First-principles data

| Crystal | Symmetry | Method | Remark | Unit cell volume [Å³] | Number of formula units Z | Volume per atom [Å³] |
|---|---|---|---|---|---|---|
| trigonal SiRu2O6 | P-31m | HSE06 | doubtful | 82.57 | 1 | 9.175 |